Calculated properties

When a V_Sr center in H4MgNiSr in #198 is calculated with r2SCAN with HSE06 band edges, the (-/2-) CTL above the VBM is 1.15 eV and the (-/2-) CTL below the CBM is 1.65 eV.